First-principles data

r2SCAN+rVV10 gives HfSnO3 (R3m) a largest acousto-optic figure of merit for longitudinal sound of 8.16 10⁻¹⁵ s³/kg, a largest Brillouin figure n⁷p²/ρv of 278 10⁻⁹ m² s/kg, a change of the mean refractive index with pressure of 6.61 10⁻³ per GPa and a largest stress-optic coefficient of 4.07 per TPa.

r2SCAN+rVV10 gives Li3PbBi3ZnCl16 (P2) a largest acousto-optic figure of merit for longitudinal sound of 12.30 10⁻¹⁵ s³/kg, a largest Brillouin figure n⁷p²/ρv of 317.6 10⁻⁹ m² s/kg and a change of the mean refractive index with pressure of 13.65 10⁻³ per GPa.

r2SCAN+rVV10 predicts that copper(I) tetrachloroaluminate (P-42c) has a largest acousto-optic figure of merit for longitudinal sound of 25.40 10⁻¹⁵ s³/kg, a largest Brillouin figure n⁷p²/ρv of 416 10⁻⁹ m² s/kg, a change of the mean refractive index with pressure of 35.61 10⁻³ per GPa and a largest stress-optic coefficient of 23.87 per TPa.